{"formula": "triclinic Sc₂Ti₅O₁₃", "sg": "P1̄", "xc": "HSE", "calculated band gap [eV]": 3.75}
{"formula": "orthorhombic Ba₃InGaSn₂", "sg": "Imm2", "xc": "r²SCAN", "calculated band gap [eV]": 0.00}
{"formula": "InAl3Sb4", "sg": "I-42m", "xc": "GGA-PBEsol", "calculated band gap [eV]": 0.93}
{"formula": "orthorhombic NpAl₄(100) surface", "sg": "Imma", "case": "4.4 Å slab", "xc": "GGA-PBEsol", "remark": "not the ground state", "calculated band gap [eV]": 0.00}
{"formula": "trigonal Ga₂B₄As₃Sb₃", "sg": "P3m1", "case": "(0001) plane strained biaxially by +1%", "xc": "M08-SO", "calculated band gap [eV]": 3.01}
{"formula": "tetragonal CdCo₂P₂", "sg": "I4/mmm", "case": "(100) plane strained biaxially by +0.75%", "xc": "HSE", "calculated band gap [eV]": 0.00}
{"formula": "monoclinic Al₅Te₆", "sg": "C2/m", "xc": "r2SCAN-L", "calculated band gap [eV]": 0.00}
{"formula": "trigonal MgLaNi₂P₂", "sg": "P3̄m1", "xc": "HSE", "calculated band gap [eV]": 0.00}
{"formula": "Cs3Nb2AsSe11", "sg": "Cc", "xc": "RPBE", "calculated band gap [eV]": 1.25}
{"formula": "orthorhombic LaYNi₃", "sg": "Cmcm", "xc": "r²SCAN", "calculated band gap [eV]": 0.00}
{"formula": "orthorhombic LaAg₂Ga", "sg": "Amm2", "xc": "r²SCAN", "calculated band gap [eV]": 0.00}
{"formula": "hexagonal Y₂Cu₅Bi", "sg": "P6̄m2", "xc": "r²SCAN", "calculated band gap [eV]": 0.00}
{"formula": "orthorhombic TiSe", "sg": "Pnma", "xc": "BEEF-vdW", "calculated band gap [eV]": 0.00}
{"formula": "K4CdAs2", "sg": "R-3m", "xc": "HSE", "calculated band gap [eV]": 1.30}
{"formula": "Sn2SiGe5", "sg": "Cm", "xc": "DFT-LDA", "calculated band gap [eV]": 0.00}
{"formula": "monoclinic Cs₂Pu₃RuO₁₂", "sg": "C2/m", "xc": "HSE", "calculated band gap [eV]": 1.79}